Computed values

Crystal	Space group	Functional	Result
Th2LaPS4	P21/c	r²SCAN+rVV10	volume of the unit cell (Z = 4) 756.2 Å³; volume per atom 23.63 Å³
Ga2AsSb	P3m1	MACE-MPA-0 (machine-learned potential)	volume of the unit cell 107.4 Å³; number of formula units Z 1
CdSnO2	P4mm	SevenNet-0+D3(BJ) (machine-learned potential)	volume of the unit cell 62.24 Å³; number of formula units Z 1; volume per atom 15.56 Å³
rh-In2O3	-	PW91	volume of the unit cell (hexagonal axes) 404.6 Å³; number of atoms in the cell 30
BiTbSe3	R3m	r²SCAN+rVV10	volume of the unit cell (hexagonal axes) 429.3 Å³; number of formula units Z 3
AlW7	P2/m	PET-MAD-S 1.6 (machine-learned potential)	volume of the unit cell (Z = 1) 126.1 Å³
AlBiGe6O16	Pmmn	DFT (r2SCAN)	volume of the unit cell (Z = 2) 468.5 Å³
TiCrCuO4	C2/m	r²SCAN+U	volume of the unit cell (Z = 20) 1520 Å³; volume per atom 10.86 Å³
Hg8SeS4Te3	Cmm2	PET-OMat-S (machine-learned potential)	volume of the unit cell (32 atoms) 923.0 Å³
CoRuO5B	P-3	r²SCAN+U	volume of the unit cell 464.6 Å³; number of formula units Z 6; volume per atom 9.680 Å³
AlAg	R-3m	EAM (force field)	volume of the unit cell (hexagonal axes) 200.6 Å³; number of formula units Z 6; volume per atom 16.72 Å³
CaSrBa2Se2S2	P2/m	PET-MAD-S 1.6 (machine-learned potential)	volume of the unit cell 245.5 Å³; number of atoms in the cell 8
Ba2PtO8H8	Pbca	DFT (r2SCAN)	volume of the unit cell (Z = 4) 777.5 Å³
V2Al3	Cmcm	DFT (r2SCAN)	volume of the unit cell (20 atoms) 287.2 Å³
NiRhHg3Mg	C2/m	DFT (r2SCAN)	volume of the unit cell 239.6 Å³; number of formula units Z 2
Y2Ti4O11	C2/c	DFT (r2SCAN)	volume of the unit cell 792.2 Å³; number of atoms in the cell 68
kesterite SnZnAg2S4	-	PET-OMat-S (machine-learned potential)	volume of the unit cell (16 atoms) 377.3 Å³; volume per atom 23.58 Å³
hexagonal GdH3O3	-	DFT (PBE)	volume of the unit cell 129.1 Å³; number of formula units Z 2
GaCl2I	C2/m	HSE06+D3	volume of the unit cell (Z = 4) 594.0 Å³
CoZrP	Pnma	DFT (r2SCAN)	volume of the unit cell 165.5 Å³; number of atoms in the cell 12; volume per atom 13.79 Å³
rock-salt HfN	Fm-3m	DFT (LDA)	volume of the unit cell (8 atoms) 89.16 Å³
Cu2MgGeTe4	I-4	PET-MAD-S 1.6 (machine-learned potential)	volume of the unit cell (Z = 2) 455.3 Å³
YRu2Cd3	P6/mmm	DFT (r2SCAN)	volume of the unit cell 119.3 Å³; number of atoms in the cell 6
Nb2SO3	Pm	r²SCAN+D3(BJ)	volume of the unit cell 89.10 Å³; number of formula units Z 1
PtRbO6I	P-31m	SevenNet-0 (machine-learned potential)	volume of the unit cell 319.1 Å³; number of formula units Z 2
Al2Ir4SrSi2	P4/nmm	DFT (r2SCAN)	volume of the unit cell 284.4 Å³; number of atoms in the cell 18
ZrLa2PbO6	I-42m	DFT (PBEsol)	volume of the unit cell 325.9 Å³; number of formula units Z 2
Hf5TaO12	C2/m	PET-OMat-S (machine-learned potential)	volume of the unit cell 452.4 Å³; number of formula units Z 2
SnCu2Ag2	I4mm	MACE-MPA-0 (machine-learned potential)	volume of the unit cell (Z = 2) 169.2 Å³; volume per atom 16.92 Å³
GaY	Cmcm	BEEF-vdW	volume of the unit cell 194.1 Å³; number of formula units Z 4
beta-Nb3Br8	-	DFT (LDA)	volume of the unit cell (hexagonal axes, 66 atoms) 1587 Å³
GaAlBa3GeSi	Cc	DFT (PBEsol)	volume of the unit cell 850.2 Å³; number of atoms in the cell 28; volume per atom 30.36 Å³